At the r2SCAN level, wurtzite InN in P63mc (remark: doubtful: the gap is so narrow that the bands may be crossed or inverted) shows a calculated E_gap of 0.08 eV. In the lab, it shows a band gap of 0.7 eV (wurtzite, 298 K, approximate).
At the HISS+SOC level, C2Cl3N in P2_1/c (under an applied pressure of 1.5 GPa) shows a calculated E_gap of 6.55 eV.
According to DD-RSH-CAM, cubic BP (geometry optimized with r2SCAN) has a calculated E_gap of 1.95 eV. Experimentally, it has a band gap of 2.0 eV (adamantine, 300 K).
According to LDA, InVSbF6 in P3 (magnetic configuration: parallel) has a calculated E_gap of 0.48 eV.
At the HSE06 level, OsAl2 in Pnma shows a calculated E_gap of 0.00 eV.
At the GW (G₀W₀@r2SCAN) level, ZrGe2O6 in P-31m shows a calculated E_gap of 5.64 eV.
According to r2SCAN, Sr2AuGa3Al4 in P-4m2 has a calculated E_gap of 0.00 eV.
At the HSE06 level, ZnSbF5 in P2_1/c shows a calculated E_gap of 5.23 eV.
According to HSE06, MnAgIO6 in P312 has a calculated E_gap of 1.94 eV.
According to r2SCAN+rVV10, InEu3P3 in Pnma has a calculated E_gap of 0.00 eV. Measurements on InEu3P3 (Pnma) find a band gap of 0.5 eV (approximate, from ln rho = Eg/2kT fit over 130-300 K, resistivity vs temperature).
According to G0W0 with spin-orbit coupling, WV2BaO6 in Amm2 has a calculated E_gap of 1.47 eV.
At the HSE06 level, PtTl2I4Br2 in C2/m shows a calculated E_gap of 1.25 eV.
According to PBEsol, C15 Al2U (+3% axial strain in the [001] direction) has a calculated E_gap of 0.00 eV. In the lab, unstrained Al2U (Fd-3m) shows a band gap of 0 eV (a metal, no gap).
At the SCAN+rVV10 level, BaTiV2O8 in C2/m shows a calculated E_gap of 2.78 eV.
According to HLE17, AgCuSnTe3 in P21/m has a calculated E_gap of 0.00 eV.
According to HSE06, a random alloy of CaV0.5Mn0.5O3 in Pnma has a calculated E_gap of 1.77 eV.